First-principles data

PBEsol+DMFT predicts that Hf<sub>5</sub>TaVC<sub>3</sub> in P3m1 (under 3 GPa) has an electronic heat capacity coefficient γ of 34.06 mJ/(mol K²). r2SCAN+U gives CuCoFeF<sub>6</sub> in P4<sub>2</sub>nm a vibrational entropy (50 K) of 15.3 J/(mol K), a vibrational entropy (100 K) of 59.4 J/(mol K), a vibrational entropy (200 K) of 152.1 J/(mol K), a vibrational entropy (298 K) of 224.1 J/(mol K), a vibrational entropy (600 K) of 369.9 J/(mol K) and a vibrational entropy (1000 K) of 481.5 J/(mol K). PBEsol+DMFT predicts that Mn2Fe5Pt3 in P2/m (on the lattice of Mn2Fe5Ni3) has an electronic heat capacity coefficient γ of 59.55 mJ/(mol K²). r2SCAN gives Ra<sub>5</sub>HO<sub>4</sub> in C2/m an energy above hull of 60 meV/atom, a cohesive energy of 4.14 eV/atom, a states at Fermi level of 0.26 per eV per atom, an unenhanced Sommerfeld coefficient of 6.2 mJ/(mol K²), a density of 8.38 g/cm³ and a formation energy with spin-orbit coupling of -2.045 eV/atom. PBEsol+DMFT predicts that a (010)-oriented TaVGe surface in Pnma (5.1 Å thick) has an electronic heat capacity coefficient γ of 26.031 mJ/(mol K²). PBEsol+DMFT gives a (0001)-oriented PdNi<sub>2</sub> surface in P-3m1 (12.4 Å thick) an electronic heat capacity coefficient γ of 83.85 mJ/(mol K²). PBEsol+DMFT predicts that TiZrCrRu in P4mm has an electronic heat capacity coefficient γ of 22.140 mJ/(mol K²). r2SCAN gives La<sub>8</sub>CoAg<sub>2</sub> in C2/m an energy above hull of 50 meV/atom, a cohesive energy of 3.88 eV/atom, a states at Fermi level of 0.97 per eV per atom, an unenhanced Sommerfeld coefficient of 25.1 mJ/(mol K²) and a density of 6.37 g/cm³. r2SCAN, quasi-harmonic to first order, at constant pressure, with the electrons' part, if any gives Ba6Mg23Si in Fm-3m a heat capacity at constant pressure at 300 K by r2SCAN of 747 J/(mol K). PET-OMAD-S (machine-learned potential) gives TiAgAl<sub>2</sub> in P-6m2 an entropy at 298.15 K of 120.60 J/(mol K). r2SCAN+DMFT at 600 K with a fixed double counting predicts that Cr<sub>2</sub>Co<sub>3</sub>H<sub>6</sub> in C2/m (double counting: fixed, bands: r2scan, kelvin: 600) has a magnetic ions' share of the states at the poorer edge of the gap by DMFT, taken as 0 if there is no gap or a wide band sets it of 0.00 % and an electronic heat capacity coefficient by DMFT of 85 mJ/(mol K²). r2SCAN gives Hf<sub>2</sub>ZrCo in Pnma an energy above hull of 78 meV/atom, a cohesive energy of 5.93 eV/atom, a states at Fermi level of 1.24 per eV per atom, an unenhanced Sommerfeld coefficient of 11.68 mJ/(mol K²), a density of 10.74 g/cm³ and a formation energy with spin-orbit coupling of -0.147 eV/atom. a learned potential, harmonic, at constant volume, without any electrons' part, on a structure that the potential relaxed and DFT didn't predicts that LiGdTi<sub>2</sub>O<sub>6</sub> in Cmc2<sub>1</sub> has a harmonic heat capacity at 298 K by a learned potential of 189 J/(mol K). r2SCAN predicts that LaYPdPt in Amm2 has an energy above hull of 20 meV/atom, a cohesive energy of 5.55 eV/atom, a states at Fermi level of 0.63 per eV per atom, an unenhanced Sommerfeld coefficient of 5.96 mJ/(mol K²), a density of 9.25 g/cm³ and a formation energy with spin-orbit coupling of -1.070 eV/atom. r2SCAN gives Li<sub>4</sub>BaYb<sub>2</sub>As<sub>4</sub> in Immm an energy above hull of 42 meV/atom, a cohesive energy of 3.28 eV/atom, a states at Fermi level of 0.55 per eV per atom, an unenhanced Sommerfeld coefficient of 14.3 mJ/(mol K²), a density of 5.80 g/cm³ and a formation energy with spin-orbit coupling of -1.106 eV/atom. r2SCAN gives YPd<sub>2</sub>Sn in P6<sub>3</sub>/mmc an energy above hull of 0.0 meV/atom, a cohesive energy of 4.81 eV/atom, a states at Fermi level of 0.45 per eV per atom, an unenhanced Sommerfeld coefficient of 4.28 mJ/(mol K²), a density of 8.67 g/cm³ and a formation energy with spin-orbit coupling of -0.910 eV/atom. PBEsol+DMFT gives Sc<sub>4</sub>RuCo in P4/mmm (+0.5% (001) biaxial strain) an electronic heat capacity coefficient γ of 17.670 mJ/(mol K²). r2SCAN predicts that SnEuTeO6 in P312 has a vibrational entropy (50 K) of 17.1 J/(mol K), a vibrational entropy (100 K) of 54.0 J/(mol K), a vibrational entropy (200 K) of 127.8 J/(mol K), a vibrational entropy (298 K) of 190.8 J/(mol K), a vibrational entropy (600 K) of 326.7 J/(mol K) and a vibrational entropy (1000 K) of 436.5 J/(mol K). a learned potential, quasi-harmonic to first order, at constant pressure, on a structure that the potential relaxed and DFT didn't gives MgMnO2 in R-3m a heat capacity at constant pressure at 300 K by a learned potential of 81.2 J/(mol K). r2SCAN predicts that NbCr<sub>2</sub>P in Cmcm has an energy above hull of 162 meV/atom, a cohesive energy of 4.61 eV/atom, a states at Fermi level of 0.55 per eV per atom, an unenhanced Sommerfeld coefficient of 5.16 mJ/(mol K²) and a density of 6.82 g/cm³. r2SCAN gives Mg<sub>4</sub>Ag<sub>2</sub>ZnGa<sub>2</sub> in P-1 an energy above hull of 81 meV/atom, a cohesive energy of 2.30 eV/atom, a states at Fermi level of 0.24 per eV per atom, an unenhanced Sommerfeld coefficient of 5.13 mJ/(mol K²) and a density of 5.17 g/cm³. r2SCAN gives ScNiRhGa in F-43m an energy above hull of 72 meV/atom, a cohesive energy of 4.98 eV/atom, a states at Fermi level of 0.63 per eV per atom, an unenhanced Sommerfeld coefficient of 5.92 mJ/(mol K²) and a density of 8.03 g/cm³. r2SCAN gives MgAg<sub>3</sub>Ga<sub>7</sub> in P3m1 an energy above hull of 87 meV/atom, a cohesive energy of 2.71 eV/atom, a states at Fermi level of 0.34 per eV per atom, an unenhanced Sommerfeld coefficient of 8.8 mJ/(mol K²) and a density of 6.97 g/cm³. r2SCAN gives RuPt<sub>5</sub> in P4/mmm an energy above hull of 6 meV/atom, a cohesive energy of 5.79 eV/atom, a states at Fermi level of 1.33 per eV per atom, an unenhanced Sommerfeld coefficient of 18.84 mJ/(mol K²), a density of 19.89 g/cm³ and a formation energy with spin-orbit coupling of -0.003 eV/atom.